MgIn2S4 (space group Imma) | DFT-r2SCAN | unit cell volume (28 atoms): 623.0 Å³ | volume per atom: 22.25 Å³